* Pd₁₇Ga₅Th₁₀O₁₈ (space group I4/mmm): r²SCAN, with independent particles thin-film extinction coefficient (k) at λ = 193 nm 1.09, film refractive index at 193 nm 2.25
* GeSb2O5 (space group Cmc21): r²SCAN+rVV10 with the gap of HSE06, with independent particles thin-film extinction coefficient (k) at λ = 193 nm 0.97, film refractive index at 193 nm 2.43
* gadolinium digermanate (space group P1): r²SCAN with the gap of HSE06, with independent particles thin-film extinction coefficient (k) at λ = 193 nm 0.23, film refractive index at 193 nm 2.36
* CuNbO₃ (space group C2/m): r²SCAN+U with the gap of HSE06, with independent particles thin-film extinction coefficient (k) at λ = 193 nm 1.26, film refractive index at 193 nm 2.05
* PbCrO(BO₃) (space group Pnma): r²SCAN+U with the gap of HSE06, with independent particles thin-film extinction coefficient (k) at λ = 193 nm 0.87, film refractive index at 193 nm 2.72